First-principles data

compound; space group; functional; result
LiBS2; I-42d, no. 122; vdW-DF2; unit cell volume (16 atoms) 246.5 Å³
mixed-valence perovskite CsAuCl3; -; vdW-DF-cx; "volume of the conventional unit cell (Z = 4) 584.6 Å³; volume per atom 29.23 Å³"
CsTlCu2F4; I222, no. 23; PBEsol; "volume of the conventional unit cell 314.6 Å³; number of formula units Z 2"
PdCuAsSeS; Cmc21; PBEsol; unit cell volume (Z = 4) 363.7 Å³
Hg3PtSn8; Pm-3m, no. 221; SevenNet-l3i5 (machine-learned potential); unit cell volume (12 atoms) 353.9 Å³
1T-PtS2; P-3m1, no. 164; GFN1-xTB (tight binding); volume of the conventional unit cell (Z = 1) 48.21 Å³
Be2HgZnTe4; P3m1, no. 156; SevenNet-0 (machine-learned potential); "unit cell volume 220.0 Å³; number of formula units Z 1"
MoRuGe; P-6m2, no. 187; LDA; conventional cell volume (Z = 1) 41.96 Å³